Computed values

Compound, Space group, Functional, Result
monoclinic Mg2Zn3S5, C2, r2SCANh, unit cell volume 415.3 Å³; number of formula units Z 2
monoclinic Ba3Zn2Sb2As2, C2/m, r2SCAN+rVV10, unit cell volume 548.3 Å³; number of atoms in the cell 18
trigonal SrSiV2O8, P-3, r2SCAN, unit cell volume 160.5 Å³; number of atoms in the cell 12; volume per atom 13.37 Å³
tetragonal Co2IrZn, P4/mmm, SevenNet-0 (machine-learned potential), unit cell volume (Z = 1) 49.59 Å³
trigonal La6Ir2Pt, P-31m, r2SCAN, unit cell volume (Z = 1) 304.8 Å³; volume per atom 33.87 Å³
PdPbF6, R-3, PET-MAD-S 1.6 (machine-learned potential), unit cell volume (hexagonal axes) 367.8 Å³; number of formula units Z 3; volume per atom 15.32 Å³
trigonal Hf2ZrS3Te3, P3m1, r2SCAN+rVV10, unit cell volume (Z = 1) 237.9 Å³
rhombohedral Rh4Ru, R-3m, PET-OMat-S (machine-learned potential), unit cell volume (hexagonal axes) 209.8 Å³; number of formula units Z 3
orthorhombic K2PdH3Cl, Amm2, SCAN, unit cell volume 260.5 Å³; number of formula units Z 2
orthorhombic Ra3SiO, Pnma, r2SCAN, unit cell volume (Z = 4) 683.6 Å³
trigonal InAl2Sb3, P3m1, PBE+D3, unit cell volume 190.7 Å³; number of formula units Z 1
tetragonal In2Al3N4P, I-4m2, PET-OMAD-S (machine-learned potential), unit cell volume (20 atoms) 274.0 Å³
cubic PdAl2, Fm-3m, PBEsol, unit cell volume 203.9 Å³; number of atoms in the cell 12
triclinic C7H6N4Se3, P-1, PET-MAD-S 1.6+D3(BJ) (machine-learned potential), unit cell volume 516.1 Å³; number of atoms in the cell 40
orthorhombic Mo4Ag3, Fmmm, HISS, unit cell volume 448.6 Å³; number of formula units Z 4
orthorhombic Ta6W5Nb, Immm, HISS, unit cell volume 405.4 Å³; number of atoms in the cell 24